Simulation summary

defect chalcopyrite HgGa$_{2}$S$_{4}$, element: Hg by r2SCAN, harmonic => edge wavenumber ratio ν$_{high}$/ν$_{low}$ for the first gap in the r2SCAN lattice vibration spectrum (1 in the absence of a gap) 1.19, DFT-r2SCAN zero point energy 38.7 meV atom⁻¹, r2SCAN phonon entropy S$_{ph}$(298 K) 224.0 J/(mol K), centroid of the Hg-projected phonon DOS calculated with r2SCAN 59 cm-1, ⟨F⟩_Hg (r²SCAN) 71 N/m, RMS displacement of Hg along one axis at 0 K (r2SCAN) 0.0432 Å
KBa$_{5}$Po(BO$_{3}$)$_{3}$ (I4/mcm) by r2SCAN, harmonic => edge wavenumber ratio ν$_{high}$/ν$_{low}$ for the first gap in the r2SCAN lattice vibration spectrum (1 in the absence of a gap) 1.87, DFT-r2SCAN zero point energy 68.3 meV atom⁻¹, r2SCAN phonon entropy S$_{ph}$(298 K) 534 J/(mol K)